* P3121 GeO2(10-10) on Fm-3m Pt(111): r2SCAN+rVV10 (remark: this method missed its lab check) total (electronic + ionic) out-of-plane dielectric constant of the film 6.43